(001)-oriented La3Mg7Tl4 surface (C2/m) / r2SCAN / work function: 3.54 eV
arsenic(III) oxide (R3m) / SCAN+rVV10 / mean electron mass: 0.42 electron masses
L12 NbIr3 / r2SCAN / energy of formation: -0.67 eV per atom
Ba2ZnWO6 (Fm-3m) / HSE06 / computed least direct gap: 4.56 eV / computed band gap with spin-orbit coupling: 4.46 eV
SrAgAsO4 (Imma) / r2SCAN / nearest neighbours (As–O): 1.67 Å / nearest neighbours (Ag–O): 2.11 Å / nearest neighbours (Sr–O): 2.55 Å
TiFeIrAl (F-43m) / r2SCAN / shear modulus: 145 GPa / Young's modulus: 359 GPa / Poisson ratio: 0.24 / density: 10.2 g/cm³ / hydrostatic bulk modulus: 231 GPa / universal anisotropy index: 0.01
TaS2(0001)/BaSnO3(110), coincidence cell 2 / r²SCAN+rVV10 (remark: this method failed a lab check: work of separation) / work of separation: 0.558 J/m²
columbite calcium metaniobate, free carriers (electrons) / r²SCAN with spin–orbit coupling (remark: The electrons are so heavy that they may hop rather than move in bands, which the calculation assumes) / Seebeck coefficient at 600 K (doping 1e+18 per cm³): -840 μV/K / Seebeck coefficient at 600 K (doping 1e+19 per cm³): -642 μV/K / Seebeck coefficient at 600 K (doping 1e+20 per cm³): -444 μV/K / Seebeck coefficient at 600 K (doping 1e+21 per cm³): -244 μV/K
MnHfF6 (Fm-3m), two-up, two-down spin sequence / LDA / largest spin moment on one atom: 4.553 μB / energy relative to the parallel start: -1.786 meV per Mn atom
LaFeGe (P4/nmm) / r2SCAN / mean Bader basin volume (La): 25.4 Å³ / mean Bader basin volume (Fe): 14.1 Å³ / mean Bader basin volume (Ge): 25.1 Å³
MoSi2/Si(100) interface, with segregated Cl / r²SCAN with HSE06 band edges (remark: this method failed its lab check) / electron barrier: 0.68 eV / hole barrier: 0.44 eV
Zn2SeS (R3m) / r2SCAN / band edge's slope at 300 K (valence edge at a fixed lattice): 0.20 meV/K / band edge's zero point shift (valence edge at a fixed lattice): 44 meV / band edge's shift at 300 K (valence edge at a fixed lattice): 85 meV
Cr5Ge3 (I4/mcm), temperature: 600 K / r2SCAN (remark: metallic, and in good metals electrons carry most of the heat; the lattice part leaves out scattering by electrons, so may be too high) / lattice thermal conductivity (a): 1.7 W/(m K) / lattice thermal conductivity (b): 1.7 W/(m K) / lattice thermal conductivity (c): 1.1 W/(m K)
Mn4Ta2O9 (Cc) / r²SCAN+U / hole mass (along a): 4.0 m_e / hole mass (along b): 21 m_e
Sr2NiIr3As4 (P-4m2) / r2SCAN / resistivity times mean free path along worst axis: 44.5 ×10⁻¹⁶ Ω m²
VPd2Cu (I4/mmm) / r2SCAN (remark: metallic, and in good metals electrons carry most of the heat) / bulk over shear modulus: 2.20 / longitudinal sound speed: 5.31 km/s / transverse sound speed: 2.82 km/s / mean sound speed: 3.16 km/s / Debye temperature: 392 K / minimum lattice thermal conductivity: 1.1 W/(m K)